First-principles data

Calculations on V₁₂PtGa₃ (Pmmm, No. 47) with r2SCAN meta-GGA yield a vanadium 3d density of states at the Fermi energy per eV per vanadium atom of 1.16, a platinum 5d density of states at the Fermi energy per eV per platinum atom of 0.23, a gallium 4s density of states at the Fermi energy per eV per gallium atom of 0.021 and a gallium 4p density of states at the Fermi energy per eV per gallium atom of 0.22.